CrPd4Pt3 (Immm)
functional: r²SCAN
Fermi-level density of states: 1.41 per eV per atom

La2Ni2Al3 (C2/m)
functional: r²SCAN
CIELAB lightness L*: 79
CIELAB a*: 0.00
b* coordinate in CIELAB colour space: 1
C* value in CIELAB color space: 1

potassium sodium hexafluorosilicate (KNaSiF6) (P312)
functional: GGA-PBEsol
lowest ω_opt(Γ) (< 0 if imaginary): 47.51 1/cm
orientationally averaged electronic relative permittivity ε_r,∞: 1.774
orientationally averaged refractive index in the long-wavelength limit: 1.332
n_e − n_o: -0.007

K4Ba4AsP3 (P-43m)
functional: PBEsol+D3(BJ)
remark: doubtful: it includes the strain energy of another functional's geometry
heat of formation: -0.71 eV per atom

indium hydroxide (In(OH)3) (R-3), structure from r2SCAN relaxation
functional: r2SCANh
calculated VBM–CBM gap: 4.43 eV
observed: In(OH)3 (Im-3): band gap 5.17 eV

YbPt5 (P6/mmm), under uniaxial strain of +2.4% in the [0001] direction
functional: GGA-PBEsol
volume per atom: 17.8 Å³ per atom

TaO2F (P4/mbm)
functional: r²SCAN
crystallographic density D_x: 6.42 g cm⁻³
formation energy ΔE_cp relative to the most competing phases: 52 meV per atom
cohesive energy E_c: 6.86 eV per atom

PbCd2SSe2 (P-3m1)
functional: TM
heat of formation: -0.55 eV per atom

Rb4SbBr (C2/c)
functional: r2SCAN+rVV10
mean Bader atomic volume of rubidium: 35.5 Å^3
mean Bader atomic volume of antimony: 85.6 Å^3
mean Bader atomic volume of bromine: 51.5 Å^3

NaGeP (P63mc)
functional: LDA
calculated VBM–CBM gap: 0.40 eV

V2Ir2GeSi (Pm)
functional: r²SCAN
DOS effective mass m_d* of the conduction band: 0.79 m0
effective density of states in the conduction band at 300 K: 1.8e+19 per cm³
E_CB2 − E_CB1: 0.01 eV
effective hole mass: 0.96 m0
hole DOS effective mass: 2.0 m0
effective density of states at the valence band edge at 300 K: 7.1e+19 per cm³

Al0.7Ti0.3O1.65 on top of single-layer WSe2
functional: r2SCAN with hybrid band edges
remark: a learned potential made the glass; this method failed its lab check
conduction band offset E_c(insulator) − E_c(semiconductor): 0.297 eV
valence band offset E_v(semiconductor) − E_v(insulator): 3.999 eV